Task: estimate the r2SCAN+rVV10 result for C₁₅H₉NO₄S in P1̄.
Answer: unit cell volume 612.0 Å³ and number of atoms in the cell 60